Simulation summary

With r²SCAN+U, we obtain for LiNiBO3 [P-1] a cell volume V (Z = 2) of 111.8 Å³. Calculations on ordered Si$_{0.75}$Ge$_{0.25}$ [P-4m2] with DFT (PBE) yield a cell volume V of 84.79 Å³ and a number of atoms in the cell of 4.